Calculated properties

Hf2MnAs2 (hafnium manganese arsenide) (#8) | GGA-PBEsol | unit cell volume (Z = 4) 342.1 Å³
RuNiSi2 (P21) | PET-OMat-S+D3(BJ) (machine-learned potential) | cell volume 94.85 Å³ | number of atoms in the cell 8 | volume per atom 11.86 Å³
Sr3PdGa5 (P-62m) | r²SCAN | cell volume 229.3 Å³ | number of atoms in the cell 9
BaRhBiO6 (barium rhodium bismuth oxide) (#163) | MACE-MPA-0 (machine-learned potential) | cell volume 309.8 Å³ | number of formula units Z 2
TiNb (Cmmm) | r²SCAN | unit-cell volume 71.12 Å³ | number of formula units Z 2
CsCl-type CaTl (Pm-3m) | r2SCAN+rVV10 | conventional cell volume 56.18 Å³ | number of formula units Z 1 | volume per atom 28.09 Å³
Ta2Nb3CN4 (P-6m2) | PET-OMat-S (machine-learned potential) | unit cell volume (Z = 1) 111.6 Å³ | volume per atom 11.16 Å³
Zr3Ge3Si6N16 (#1) | PET-OMat-S+D3(BJ) (machine-learned potential) | cell volume V 346.5 Å³ | number of atoms in the cell 28
In3Ga2P2As3 (#160) | PBEsol0 | volume of the conventional unit cell (hexagonal axes) 731.0 Å³ | number of formula units Z 3 | volume per atom 24.37 Å³
Ga2NP (R3m) | PET-OMAD-S (machine-learned potential) | unit cell volume (hexagonal axes) 185.8 Å³ | number of formula units Z 3
CaTiO2(OH)2 (#43) | r2SCAN+rVV10 | volume of the conventional unit cell 602.2 Å³ | number of atoms in the cell 64
GaInN2 (gallium indium nitride) (#115) | PET-OMAD-S (machine-learned potential) | conventional cell volume 53.38 Å³ | number of formula units Z 1
Zn6S4SeTe (#156) | Stillinger-Weber (force field) | cell volume 264.3 Å³ | number of atoms in the cell 12 | volume per atom 22.02 Å³
Mn2C (Pbcn) | r²SCAN | unit cell volume (Z = 4) 125.9 Å³
NiPd7Cu2Ag2 (P1) | MACE-MPA-0 (machine-learned potential) | unit cell volume (Z = 1) 180.1 Å³ | volume per atom 15.01 Å³
CoAlF6 (cobalt aluminum fluoride) (#148) | GGA-PBEsol | unit cell volume (hexagonal axes, Z = 3) 277.2 Å³
cobalt(II) aluminate (#227) | r2SCAN+U | volume of the conventional unit cell (Z = 8) 532.6 Å³
ZnScO (P3) | r²SCAN | cell volume 1002 Å³ | number of formula units Z 24
intermetallic Hf4Rh7Sn6 (#229) | r²SCAN | cell volume 615.1 Å³ | number of atoms in the cell 34 | volume per atom 18.09 Å³
PtSb4 (Ccce) | LDA | unit cell volume (20 atoms) 484.2 Å³
intermetallic Ir2Zn3Sn5 (#15) | r²SCAN | conventional cell volume (40 atoms) 838.4 Å³ | volume per atom 20.96 Å³
Ba8Sn2Ge (C2/m) | r²SCAN | unit-cell volume (Z = 2) 1001 Å³
Pd7Cu (Fm-3m) | LDA | unit cell volume (32 atoms) 442.8 Å³
MgCa3O4 (magnesium calcium oxide) (#65) | rigid-ion Morse (force field) | conventional cell volume (16 atoms) 202.9 Å³ | volume per atom 12.68 Å³